{"formula": "Bi2Sn2Se5", "sg": "P-3m1", "case": "holes", "xc": "r2SCAN with spin–orbit coupling", "remark": "The undoped crystal's own electrons and holes change the coefficient by 10 μV/K or more up to 10¹⁹ per cm³ at 300 K, up to 10²⁰ at 600 K and up to 10²⁰ at 900 K, and the second set's often at heavier doping and lower temperature too. Those values hang on the gap, and on giving electrons and holes the same relaxation time. r2SCAN usually makes a gap too narrow. HSE06 gives these bands a gap of 0.14 eV", "absolute Seebeck coefficient S(T = 900 K) at doping level N = 1e+18 cm⁻³ [μV K⁻¹]": 91, "absolute Seebeck coefficient S(T = 900 K) at doping level N = 1e+19 cm⁻³ [μV K⁻¹]": 101, "absolute Seebeck coefficient S(T = 900 K) at doping level N = 1e+20 cm⁻³ [μV K⁻¹]": 170, "absolute Seebeck coefficient S(T = 900 K) at doping level N = 1e+21 cm⁻³ [μV K⁻¹]": 118}
{"formula": "VRuAs", "sg": "F-43m, cubic", "case": "free holes", "xc": "r2SCAN with spin–orbit coupling", "remark": "The undoped crystal's own electrons and holes change the coefficient by 10 μV/K or more up to 10¹⁹ per cm³ at 600 K and up to 10²⁰ at 900 K, and the second set's often at heavier doping and lower temperature too. Those values, of which some even have their sign reversed, hang on the gap, and on giving electrons and holes the same relaxation time. r2SCAN usually makes a gap too narrow. HSE06 gives these bands a gap of 1.08 eV", "absolute Seebeck coefficient S(T = 900 K) at doping level N = 1e+18 cm⁻³ [μV K⁻¹]": -24, "absolute Seebeck coefficient S(T = 900 K) at doping level N = 1e+19 cm⁻³ [μV K⁻¹]": 44, "absolute Seebeck coefficient S(T = 900 K) at doping level N = 1e+20 cm⁻³ [μV K⁻¹]": 322, "absolute Seebeck coefficient S(T = 900 K) at doping level N = 1e+21 cm⁻³ [μV K⁻¹]": 208}
{"formula": "ZnHfO₃", "sg": "R-3c, rhombohedral", "case": "free holes", "xc": "HSE06 with spin–orbit coupling", "absolute Seebeck coefficient S(T = 900 K) at doping level N = 1e+18 cm⁻³ [μV K⁻¹]": 825, "absolute Seebeck coefficient S(T = 900 K) at doping level N = 1e+19 cm⁻³ [μV K⁻¹]": 627, "absolute Seebeck coefficient S(T = 900 K) at doping level N = 1e+20 cm⁻³ [μV K⁻¹]": 430, "absolute Seebeck coefficient S(T = 900 K) at doping level N = 1e+21 cm⁻³ [μV K⁻¹]": 244}
{"formula": "Ba₄ZrN₄", "sg": "P-1, triclinic", "case": "electron carriers", "xc": "HSE06 with spin–orbit coupling", "absolute Seebeck coefficient S(T = 900 K) at doping level N = 1e+18 cm⁻³ [μV K⁻¹]": -646, "absolute Seebeck coefficient S(T = 900 K) at doping level N = 1e+19 cm⁻³ [μV K⁻¹]": -448, "absolute Seebeck coefficient S(T = 900 K) at doping level N = 1e+20 cm⁻³ [μV K⁻¹]": -253, "absolute Seebeck coefficient S(T = 900 K) at doping level N = 1e+21 cm⁻³ [μV K⁻¹]": -84}
{"formula": "YAuO₃", "sg": "Pbcm, orthorhombic", "case": "electron carriers", "xc": "r2SCAN with spin–orbit coupling", "absolute Seebeck coefficient S(T = 900 K) at doping level N = 1e+18 cm⁻³ [μV K⁻¹]": -835, "absolute Seebeck coefficient S(T = 900 K) at doping level N = 1e+19 cm⁻³ [μV K⁻¹]": -636, "absolute Seebeck coefficient S(T = 900 K) at doping level N = 1e+20 cm⁻³ [μV K⁻¹]": -438, "absolute Seebeck coefficient S(T = 900 K) at doping level N = 1e+21 cm⁻³ [μV K⁻¹]": -241}
{"formula": "MgGa₂TiO₆", "sg": "R3, rhombohedral", "case": "free holes", "xc": "HSE06 with spin–orbit coupling", "absolute Seebeck coefficient S(T = 900 K) at doping level N = 1e+18 cm⁻³ [μV K⁻¹]": 884, "absolute Seebeck coefficient S(T = 900 K) at doping level N = 1e+19 cm⁻³ [μV K⁻¹]": 686, "absolute Seebeck coefficient S(T = 900 K) at doping level N = 1e+20 cm⁻³ [μV K⁻¹]": 488, "absolute Seebeck coefficient S(T = 900 K) at doping level N = 1e+21 cm⁻³ [μV K⁻¹]": 291}
{"formula": "wurtzite-derived Mg₂SbN₃", "case": "electron carriers", "xc": "HSE06 with spin–orbit coupling", "absolute Seebeck coefficient S(T = 900 K) at doping level N = 1e+18 cm⁻³ [μV K⁻¹]": -459, "absolute Seebeck coefficient S(T = 900 K) at doping level N = 1e+19 cm⁻³ [μV K⁻¹]": -265, "absolute Seebeck coefficient S(T = 900 K) at doping level N = 1e+20 cm⁻³ [μV K⁻¹]": -104}
{"formula": "K₂PdSe₂", "sg": "Immm, orthorhombic", "case": "electron carriers", "xc": "r2SCAN with spin–orbit coupling", "remark": "The undoped crystal's own electrons and holes change the coefficient by 10 μV/K or more up to 10¹⁸ per cm³ at 900 K, and the second set's often at heavier doping and lower temperature too. Those values hang on the gap, and on giving electrons and holes the same relaxation time. r2SCAN usually makes a gap too narrow. HSE06 gives these bands a gap of 1.62 eV", "absolute Seebeck coefficient S(T = 900 K) at doping level N = 1e+18 cm⁻³ [μV K⁻¹]": -514, "absolute Seebeck coefficient S(T = 900 K) at doping level N = 1e+19 cm⁻³ [μV K⁻¹]": -510, "absolute Seebeck coefficient S(T = 900 K) at doping level N = 1e+20 cm⁻³ [μV K⁻¹]": -318, "absolute Seebeck coefficient S(T = 900 K) at doping level N = 1e+21 cm⁻³ [μV K⁻¹]": -126}
{"formula": "LiGaSi2O6", "sg": "C2/c", "case": "electrons", "xc": "HSE06 with spin–orbit coupling", "absolute Seebeck coefficient S(T = 900 K) at doping level N = 1e+18 cm⁻³ [μV K⁻¹]": -534, "absolute Seebeck coefficient S(T = 900 K) at doping level N = 1e+19 cm⁻³ [μV K⁻¹]": -337, "absolute Seebeck coefficient S(T = 900 K) at doping level N = 1e+20 cm⁻³ [μV K⁻¹]": -156}
{"formula": "BaCO3", "sg": "Pmmn", "case": "holes", "xc": "r2SCAN with spin–orbit coupling", "absolute Seebeck coefficient S(T = 900 K) at doping level N = 1e+18 cm⁻³ [μV K⁻¹]": 808, "absolute Seebeck coefficient S(T = 900 K) at doping level N = 1e+19 cm⁻³ [μV K⁻¹]": 610, "absolute Seebeck coefficient S(T = 900 K) at doping level N = 1e+20 cm⁻³ [μV K⁻¹]": 412, "absolute Seebeck coefficient S(T = 900 K) at doping level N = 1e+21 cm⁻³ [μV K⁻¹]": 219}
{"formula": "In₃AlP₄", "sg": "P-43m, cubic", "case": "free holes", "xc": "r2SCAN with spin–orbit coupling", "absolute Seebeck coefficient S(T = 900 K) at doping level N = 1e+18 cm⁻³ [μV K⁻¹]": 722, "absolute Seebeck coefficient S(T = 900 K) at doping level N = 1e+19 cm⁻³ [μV K⁻¹]": 524, "absolute Seebeck coefficient S(T = 900 K) at doping level N = 1e+20 cm⁻³ [μV K⁻¹]": 328, "absolute Seebeck coefficient S(T = 900 K) at doping level N = 1e+21 cm⁻³ [μV K⁻¹]": 145}
{"formula": "InSb2S4Cl", "sg": "C2/m", "case": "electrons", "xc": "r2SCAN with spin–orbit coupling", "absolute Seebeck coefficient S(T = 900 K) at doping level N = 1e+18 cm⁻³ [μV K⁻¹]": -624, "absolute Seebeck coefficient S(T = 900 K) at doping level N = 1e+19 cm⁻³ [μV K⁻¹]": -426, "absolute Seebeck coefficient S(T = 900 K) at doping level N = 1e+20 cm⁻³ [μV K⁻¹]": -229, "absolute Seebeck coefficient S(T = 900 K) at doping level N = 1e+21 cm⁻³ [μV K⁻¹]": -69}
{"formula": "CuSiAsS", "sg": "R3m, rhombohedral", "case": "free holes", "xc": "HSE06 with spin–orbit coupling", "absolute Seebeck coefficient S(T = 900 K) at doping level N = 1e+18 cm⁻³ [μV K⁻¹]": 486, "absolute Seebeck coefficient S(T = 900 K) at doping level N = 1e+19 cm⁻³ [μV K⁻¹]": 458, "absolute Seebeck coefficient S(T = 900 K) at doping level N = 1e+20 cm⁻³ [μV K⁻¹]": 265, "absolute Seebeck coefficient S(T = 900 K) at doping level N = 1e+21 cm⁻³ [μV K⁻¹]": 101}
{"formula": "3R-MoSe₂", "case": "electron carriers", "xc": "HSE06 with spin–orbit coupling", "absolute Seebeck coefficient S(T = 900 K) at doping level N = 1e+18 cm⁻³ [μV K⁻¹]": -761, "absolute Seebeck coefficient S(T = 900 K) at doping level N = 1e+19 cm⁻³ [μV K⁻¹]": -565, "absolute Seebeck coefficient S(T = 900 K) at doping level N = 1e+20 cm⁻³ [μV K⁻¹]": -368, "absolute Seebeck coefficient S(T = 900 K) at doping level N = 1e+21 cm⁻³ [μV K⁻¹]": -183}
{"formula": "LiCa₄B₃N₆", "sg": "Im-3m, cubic", "case": "electron carriers", "xc": "HSE06 with spin–orbit coupling", "absolute Seebeck coefficient S(T = 900 K) at doping level N = 1e+18 cm⁻³ [μV K⁻¹]": -523, "absolute Seebeck coefficient S(T = 900 K) at doping level N = 1e+19 cm⁻³ [μV K⁻¹]": -326, "absolute Seebeck coefficient S(T = 900 K) at doping level N = 1e+20 cm⁻³ [μV K⁻¹]": -148}
{"formula": "La(CN₂)F", "sg": "Cmcm, orthorhombic", "case": "electron carriers", "xc": "r2SCAN with spin–orbit coupling", "absolute Seebeck coefficient S(T = 900 K) at doping level N = 1e+18 cm⁻³ [μV K⁻¹]": -636, "absolute Seebeck coefficient S(T = 900 K) at doping level N = 1e+19 cm⁻³ [μV K⁻¹]": -439, "absolute Seebeck coefficient S(T = 900 K) at doping level N = 1e+20 cm⁻³ [μV K⁻¹]": -246, "absolute Seebeck coefficient S(T = 900 K) at doping level N = 1e+21 cm⁻³ [μV K⁻¹]": -89}
{"formula": "Ca5Te4S", "sg": "Immm", "case": "electrons", "xc": "HSE06 with spin–orbit coupling", "absolute Seebeck coefficient S(T = 900 K) at doping level N = 1e+18 cm⁻³ [μV K⁻¹]": -623, "absolute Seebeck coefficient S(T = 900 K) at doping level N = 1e+19 cm⁻³ [μV K⁻¹]": -426, "absolute Seebeck coefficient S(T = 900 K) at doping level N = 1e+20 cm⁻³ [μV K⁻¹]": -233, "absolute Seebeck coefficient S(T = 900 K) at doping level N = 1e+21 cm⁻³ [μV K⁻¹]": -83}
{"formula": "Rb₂Cr₂O₇", "sg": "C2/c, monoclinic", "case": "free holes", "xc": "HSE06 with spin–orbit coupling", "remark": "The holes are so heavy that they may hop rather than move in bands, which the calculation assumes", "absolute Seebeck coefficient S(T = 900 K) at doping level N = 1e+18 cm⁻³ [μV K⁻¹]": 867, "absolute Seebeck coefficient S(T = 900 K) at doping level N = 1e+19 cm⁻³ [μV K⁻¹]": 669, "absolute Seebeck coefficient S(T = 900 K) at doping level N = 1e+20 cm⁻³ [μV K⁻¹]": 470, "absolute Seebeck coefficient S(T = 900 K) at doping level N = 1e+21 cm⁻³ [μV K⁻¹]": 271}
{"formula": "Sc₂(SeO₃)₃", "sg": "P6₃/m, hexagonal", "case": "electron carriers", "xc": "r2SCAN with spin–orbit coupling", "absolute Seebeck coefficient S(T = 900 K) at doping level N = 1e+18 cm⁻³ [μV K⁻¹]": -681, "absolute Seebeck coefficient S(T = 900 K) at doping level N = 1e+19 cm⁻³ [μV K⁻¹]": -483, "absolute Seebeck coefficient S(T = 900 K) at doping level N = 1e+20 cm⁻³ [μV K⁻¹]": -287, "absolute Seebeck coefficient S(T = 900 K) at doping level N = 1e+21 cm⁻³ [μV K⁻¹]": -108}
{"formula": "YInF₆", "sg": "Fm-3m, cubic", "case": "free holes", "xc": "r2SCAN with spin–orbit coupling", "absolute Seebeck coefficient S(T = 900 K) at doping level N = 1e+18 cm⁻³ [μV K⁻¹]": 916, "absolute Seebeck coefficient S(T = 900 K) at doping level N = 1e+19 cm⁻³ [μV K⁻¹]": 717, "absolute Seebeck coefficient S(T = 900 K) at doping level N = 1e+20 cm⁻³ [μV K⁻¹]": 519, "absolute Seebeck coefficient S(T = 900 K) at doping level N = 1e+21 cm⁻³ [μV K⁻¹]": 320}
{"formula": "CaBiO₃", "sg": "R3, rhombohedral", "case": "electron carriers", "xc": "r2SCAN with spin–orbit coupling", "absolute Seebeck coefficient S(T = 900 K) at doping level N = 1e+18 cm⁻³ [μV K⁻¹]": -809, "absolute Seebeck coefficient S(T = 900 K) at doping level N = 1e+19 cm⁻³ [μV K⁻¹]": -610, "absolute Seebeck coefficient S(T = 900 K) at doping level N = 1e+20 cm⁻³ [μV K⁻¹]": -412, "absolute Seebeck coefficient S(T = 900 K) at doping level N = 1e+21 cm⁻³ [μV K⁻¹]": -209}
{"formula": "AgCu₂PSe₄", "sg": "I-42m, tetragonal", "case": "free holes", "xc": "r2SCAN with spin–orbit coupling", "remark": "The undoped crystal's own electrons and holes change the coefficient by 10 μV/K or more up to 10¹⁸ per cm³ at 600 K and up to 10¹⁹ at 900 K, and the second set's often at heavier doping and lower temperature too. Those values, of which some even have their sign reversed, hang on the gap, and on giving electrons and holes the same relaxation time. r2SCAN usually makes a gap too narrow. HSE06 gives these bands a gap of 1.22 eV", "absolute Seebeck coefficient S(T = 900 K) at doping level N = 1e+18 cm⁻³ [μV K⁻¹]": -83, "absolute Seebeck coefficient S(T = 900 K) at doping level N = 1e+19 cm⁻³ [μV K⁻¹]": 400, "absolute Seebeck coefficient S(T = 900 K) at doping level N = 1e+20 cm⁻³ [μV K⁻¹]": 355, "absolute Seebeck coefficient S(T = 900 K) at doping level N = 1e+21 cm⁻³ [μV K⁻¹]": 180}
{"formula": "Cs₂S", "sg": "Pnma, orthorhombic", "case": "free holes", "xc": "r2SCAN with spin–orbit coupling", "absolute Seebeck coefficient S(T = 900 K) at doping level N = 1e+18 cm⁻³ [μV K⁻¹]": 813, "absolute Seebeck coefficient S(T = 900 K) at doping level N = 1e+19 cm⁻³ [μV K⁻¹]": 615, "absolute Seebeck coefficient S(T = 900 K) at doping level N = 1e+20 cm⁻³ [μV K⁻¹]": 417, "absolute Seebeck coefficient S(T = 900 K) at doping level N = 1e+21 cm⁻³ [μV K⁻¹]": 221}
{"formula": "Y4MgSe7", "sg": "Cm", "case": "electrons", "xc": "r2SCAN with spin–orbit coupling", "remark": "The undoped crystal's own electrons and holes change the coefficient by 10 μV/K or more up to 10¹⁸ per cm³ at 900 K, and the second set's often at heavier doping and lower temperature too. Those values hang on the gap, and on giving electrons and holes the same relaxation time. r2SCAN usually makes a gap too narrow. HSE06 gives these bands a gap of 1.31 eV", "absolute Seebeck coefficient S(T = 900 K) at doping level N = 1e+18 cm⁻³ [μV K⁻¹]": -535, "absolute Seebeck coefficient S(T = 900 K) at doping level N = 1e+19 cm⁻³ [μV K⁻¹]": -387, "absolute Seebeck coefficient S(T = 900 K) at doping level N = 1e+20 cm⁻³ [μV K⁻¹]": -193}